## LiSbS2 (R-3)
r²SCAN results
main component V_zz of the EFG tensor at Li: 0.046 ×10²¹ V/m²
lithium electric field gradient (EFG) asymmetry parameter: 0.89
absolute value of the nuclear quadrupole coupling constant of lithium: 0.044 MHz
highest-frequency Li NQR line: 0.025 MHz
main component V_zz of the EFG tensor at Sb: -26.6 ×10²¹ V/m²
antimony electric field gradient (EFG) asymmetry parameter: 0.38

## orthorhombic magnesium nickel copper germanide (Mg2NiCuGe2) (Ibam)
r²SCAN results
main component V_zz of the EFG tensor at Ge: -3.23 ×10²¹ V/m²
germanium electric field gradient (EFG) asymmetry parameter: 0.22
absolute value of the nuclear quadrupole coupling constant of germanium: 15.3 MHz
highest-frequency Ge NQR line: 2.54 MHz

## NaFe2O3 (P21/m)
r2SCAN+U results
main component V_zz of the EFG tensor at Na: -0.91 ×10²¹ V/m²
sodium electric field gradient (EFG) asymmetry parameter: 0.11
absolute value of the nuclear quadrupole coupling constant of sodium: 2.30 MHz
highest-frequency Na NQR line: 1.15 MHz

## rhombohedral strontium aluminum silicide (Sr2Al3Si) (R-3m)
r²SCAN results
main component V_zz of the EFG tensor at Sr: -2.33 ×10²¹ V/m²
strontium electric field gradient (EFG) asymmetry parameter: 0.00
absolute value of the nuclear quadrupole coupling constant of strontium: 17.2 MHz
highest-frequency Sr NQR line: 2.87 MHz
main component V_zz of the EFG tensor at Al: 1.81 ×10²¹ V/m²
aluminum electric field gradient (EFG) asymmetry parameter: 0.60

## monoclinic Pd-Ag-Zn compound Pd3AgZn (C2/m)
r²SCAN results
main component V_zz of the EFG tensor at Ag: -1.39 ×10²¹ V/m²
silver electric field gradient (EFG) asymmetry parameter: 0.10
main component V_zz of the EFG tensor at Zn: -1.21 ×10²¹ V/m²
zinc electric field gradient (EFG) asymmetry parameter: 0.14
absolute value of the nuclear quadrupole coupling constant of zinc: 3.56 MHz
highest-frequency Zn NQR line: 1.06 MHz

## tetragonal Ti-Ag-Ga compound Ti2AgGa (P4/mmm)
r²SCAN results
main component V_zz of the EFG tensor at Ga: -8.53 ×10²¹ V/m²
gallium electric field gradient (EFG) asymmetry parameter: 0.03
absolute value of the nuclear quadrupole coupling constant of gallium: 35.3 MHz
highest-frequency Ga NQR line: 17.6 MHz

## monoclinic Ag2MnO2(PO4) (C2/m)
r2SCAN+U results
main component V_zz of the EFG tensor at Ag: -5.90 ×10²¹ V/m²
silver electric field gradient (EFG) asymmetry parameter: 0.80
main component V_zz of the EFG tensor at Mn: 6.88 ×10²¹ V/m²
manganese electric field gradient (EFG) asymmetry parameter: 0.85
absolute value of the nuclear quadrupole coupling constant of manganese: 54.9 MHz
highest-frequency Mn NQR line: 14.9 MHz

## tetragonal erbium iron silicide (ErFe2Si2) (I4/mmm)
r²SCAN results
main component V_zz of the EFG tensor at Fe: -0.83 ×10²¹ V/m²
iron electric field gradient (EFG) asymmetry parameter: 0.00
main component V_zz of the EFG tensor at Si: 1.26 ×10²¹ V/m²
silicon electric field gradient (EFG) asymmetry parameter: 0.00

## monoclinic magnesium hafnium niobium nitride (MgHfNb2N4) (P2/m)
r²SCAN results
main component V_zz of the EFG tensor at Mg: -0.25 ×10²¹ V/m²
magnesium electric field gradient (EFG) asymmetry parameter: 0.69
absolute value of the nuclear quadrupole coupling constant of magnesium: 1.19 MHz
highest-frequency Mg NQR line: 0.331 MHz
main component V_zz of the EFG tensor at Hf: -3.52 ×10²¹ V/m²
hafnium electric field gradient (EFG) asymmetry parameter: 0.66

## monoclinic BeAt2O6 (P21)
r²SCAN results
main component V_zz of the EFG tensor at Be: 0.35 ×10²¹ V/m²
beryllium electric field gradient (EFG) asymmetry parameter: 0.29
absolute value of the nuclear quadrupole coupling constant of beryllium: 0.443 MHz
highest-frequency Be NQR line: 0.225 MHz

## Cs2CuCl2F4 (I4/mmm)
r²SCAN results
main component V_zz of the EFG tensor at F: 10.4 ×10²¹ V/m²
fluorine electric field gradient (EFG) asymmetry parameter: 0.26

## Co3P2 (P-4m2)
r²SCAN results
main component V_zz of the EFG tensor at P: 4.07 ×10²¹ V/m²
phosphorus electric field gradient (EFG) asymmetry parameter: 0.27

## hexagonal rubidium vanadium chloride (Rb3V2Cl9) (P63/mmc)
r2SCAN+U+rVV10 results
main component V_zz of the EFG tensor at V: 7.33 ×10²¹ V/m²
vanadium electric field gradient (EFG) asymmetry parameter: 0.00
absolute value of the nuclear quadrupole coupling constant of vanadium: 9.22 MHz
highest-frequency V NQR line: 1.98 MHz

## elpasolite Cs2NaHoCl6
r2SCAN+rVV10 results
main component V_zz of the EFG tensor at Cs: 0.00 ×10²¹ V/m²
main component V_zz of the EFG tensor at Na: 0.00 ×10²¹ V/m²
main component V_zz of the EFG tensor at Ho: 0.00 ×10²¹ V/m²
main component V_zz of the EFG tensor at Cl: 3.24 ×10²¹ V/m²
chlorine electric field gradient (EFG) asymmetry parameter: 0.00
absolute value of the nuclear quadrupole coupling constant of chlorine: 6.39 MHz

## MnRhVO6 (P-31c)
r2SCAN+U results
main component V_zz of the EFG tensor at V: -2.56 ×10²¹ V/m²
vanadium electric field gradient (EFG) asymmetry parameter: 0.00
absolute value of the nuclear quadrupole coupling constant of vanadium: 3.22 MHz
highest-frequency V NQR line: 0.691 MHz
main component V_zz of the EFG tensor at O: -9.51 ×10²¹ V/m²
oxygen electric field gradient (EFG) asymmetry parameter: 0.77

## In4GeS4 (Pa-3)
r²SCAN results
main component V_zz of the EFG tensor at Ge: -0.63 ×10²¹ V/m²
germanium electric field gradient (EFG) asymmetry parameter: 0.00
absolute value of the nuclear quadrupole coupling constant of germanium: 3.00 MHz
highest-frequency Ge NQR line: 0.500 MHz

## monoclinic Ba-Ga-Al compound Ba3Ga4Al2 (C2/m)
r²SCAN results
main component V_zz of the EFG tensor at Al: 0.57 ×10²¹ V/m²
aluminum electric field gradient (EFG) asymmetry parameter: 0.25
absolute value of the nuclear quadrupole coupling constant of aluminum: 2.04 MHz
highest-frequency Al NQR line: 0.604 MHz

## monoclinic copper aluminum bromide (Cu2AlBr6) (C2/m)
r2SCAN+U+rVV10 results
main component V_zz of the EFG tensor at Al: 1.03 ×10²¹ V/m²
aluminum electric field gradient (EFG) asymmetry parameter: 0.27
absolute value of the nuclear quadrupole coupling constant of aluminum: 3.65 MHz
highest-frequency Al NQR line: 1.08 MHz

## rhombohedral calcium palladium boride (Ca3Pd7B2) (R-3m)
r²SCAN results
main component V_zz of the EFG tensor at B: -0.56 ×10²¹ V/m²
boron electric field gradient (EFG) asymmetry parameter: 0.00
absolute value of the nuclear quadrupole coupling constant of boron: 0.553 MHz
highest-frequency B NQR line: 0.277 MHz

## tetragonal Ni-Pd-Cu compound NiPd2Cu3 (P4/mmm)
r²SCAN results
main component V_zz of the EFG tensor at Ni: -7.95 ×10²¹ V/m²
nickel electric field gradient (EFG) asymmetry parameter: 0.00
absolute value of the nuclear quadrupole coupling constant of nickel: 31.1 MHz
highest-frequency Ni NQR line: 15.6 MHz
main component V_zz of the EFG tensor at Pd: 0.85 ×10²¹ V/m²
palladium electric field gradient (EFG) asymmetry parameter: 0.00

## LaPdGe3 (P2/m)
r²SCAN results
main component V_zz of the EFG tensor at La: -1.91 ×10²¹ V/m²
lanthanum electric field gradient (EFG) asymmetry parameter: 0.50
absolute value of the nuclear quadrupole coupling constant of lanthanum: 9.53 MHz
highest-frequency La NQR line: 1.99 MHz
main component V_zz of the EFG tensor at Pd: -4.94 ×10²¹ V/m²
palladium electric field gradient (EFG) asymmetry parameter: 0.03

## tetragonal Ni-Pd-Cu compound NiPdCu (I4mm)
r²SCAN results
main component V_zz of the EFG tensor at Ni: -1.11 ×10²¹ V/m²
nickel electric field gradient (EFG) asymmetry parameter: 0.31
absolute value of the nuclear quadrupole coupling constant of nickel: 4.35 MHz
highest-frequency Ni NQR line: 2.21 MHz
main component V_zz of the EFG tensor at Pd: 1.90 ×10²¹ V/m²
palladium electric field gradient (EFG) asymmetry parameter: 0.11

## orthorhombic Cu-Au-In compound Cu3Au8In2 (Cmmm)
r²SCAN results
main component V_zz of the EFG tensor at In: -11.9 ×10²¹ V/m²
indium electric field gradient (EFG) asymmetry parameter: 0.05
absolute value of the nuclear quadrupole coupling constant of indium: 222 MHz
highest-frequency In NQR line: 37.0 MHz

## triclinic C11H12ClNO4S (P-1)
r2SCAN+rVV10 results
main component V_zz of the EFG tensor at N: -11.4 ×10²¹ V/m²
nitrogen electric field gradient (EFG) asymmetry parameter: 0.10
absolute value of the nuclear quadrupole coupling constant of nitrogen: 5.66 MHz
highest-frequency N NQR line: 4.38 MHz
main component V_zz of the EFG tensor at S: 5.24 ×10²¹ V/m²
sulfur electric field gradient (EFG) asymmetry parameter: 0.41